r2SCAN+rVV10 predicts that rhombohedral Ag2 Br3 (R-3c, #167) has a net magnetic moment of 0.00 μB per formula unit.
r2SCAN predicts that tetragonal Eu2 H6 Rh11 (P4/mmm, #123) (remark: the magnetic order is undecided) has a net magnetic moment of 12.70 μB per formula unit.
r2SCAN predicts that cubic Co1 Fe1 Zr2 (Fm-3m, #225) has a net magnetic moment of 1.29 μB per formula unit.
r2SCAN predicts that Ba3Ca2O5 (P1) has a net magnetic moment of 0.00 μB per formula unit.
r2SCAN predicts that tetragonal Hg2 P4 Si1 Sn1 (I-4, #82) has a net magnetic moment of 0.00 μB per formula unit.
PBEsol gives hexagonal Cd2 Ti1 (P6/mmm, #191) a net magnetic moment of 0.20 μB per formula unit.
HSE06 gives hexagonal O12 Tl3 Y5 (P6$_3$mc, #186) a net magnetic moment of 0.00 μB per formula unit.
rev-vdW-DF2 gives FePSe4 (C2/m) (remark: another spin order may be lower) a net magnetic moment of 0.92 μB per formula unit.
r2SCAN gives Li2FeCrO4 (P-4m2) a net magnetic moment of 0.00 μB per formula unit.
r2SCAN predicts that trigonal Ca1 Cd2 Cl6 (P-31m, #162) has a net magnetic moment of 0.00 μB per formula unit.
r2SCAN gives ScV2Sb (Fm-3m) a net magnetic moment of 0.00 μB per formula unit.
PBEsol gives rhombohedral Cr2 Cu1 O6 Sn1 (R3, #146) (remark: another spin order may be lower) a net magnetic moment of 5.0 μB per formula unit.
r2SCAN gives RhTaO4 (I41md) a net magnetic moment of 0.00 μB per formula unit.
LDA+U predicts that monoclinic O8 Ti1 V2 W1 (Pm, #6) (remark: another spin order may be lower) has a net magnetic moment of 3.35 μB per formula unit.
r2SCAN predicts that Ni2SbTe (P-6m2) has a net magnetic moment of 0.00 μB per formula unit.
r2SCAN gives monoclinic B2 O3 (P2, #3) a net magnetic moment of 0.00 μB per formula unit.
r2SCAN predicts that cubic Sb1 Zr1 (P2$_1$3, #198) has a net magnetic moment of 0.00 μB per formula unit.
r2SCAN predicts that AuCu3-type YSn$_3$ has a net magnetic moment of 0.00 μB per formula unit.
r2SCAN gives hexagonal Al1 C3 Zr4 (P6$_3$/mmc, #194) a net magnetic moment of 0.00 μB per formula unit.
r2SCAN predicts that monoclinic WO$_3$ (P2$_1$/c, #14) has a net magnetic moment of 0.00 μB per formula unit.
r2SCAN+U gives tetragonal Na1 Np3 O12 Rb4 (I4/mmm, #139) a net magnetic moment of 0.00 μB per formula unit.
r2SCAN gives hexagonal Ga1 Ir1 Li1 (P6$_3$/mmc, #194) a net magnetic moment of 0.00 μB per formula unit.
LDA predicts that L11 NiCu (remark: doubtful) has a net magnetic moment of 0.00 μB per formula unit.
r2SCAN+rVV10 gives PdIn2SiSe6 (P-3m1) a net magnetic moment of 0.00 μB per formula unit.
r2SCAN+rVV10 gives monoclinic O3 P1 Tl1 (P2$_1$, #4) a net magnetic moment of 0.00 μB per formula unit.
r2SCAN predicts that orthorhombic Ca1 F8 La1 Na2 (Pmmm, #47) has a net magnetic moment of 1.00 μB per formula unit.
r2SCAN predicts that triclinic Al1 F36 Li1 Pt6 Sr4 (P1, #1) has a net magnetic moment of 0.00 μB per formula unit.
WC gives rhombohedral Ca1 Co1 Ni3 O8 (R-3m, #166) (remark: another spin order may be lower) a net magnetic moment of 0.94 μB per formula unit.
r2SCAN+U gives triclinic Cr1 Cu1 O3 (P-1, #2) a net magnetic moment of 1.0 μB per formula unit.
LDA gives trigonal C1 N4 Ti4 W1 (P3m1, #156) a net magnetic moment of 0.00 μB per formula unit.
PBEsol predicts that orthorhombic Cu1 Fe4 Ni3 (Cmmm, #65) (remark: another spin order may be lower) has a net magnetic moment of 12.17 μB per formula unit.
PBE+U gives EuCo12B6 (R-3m) a net magnetic moment of 0.48 μB per formula unit.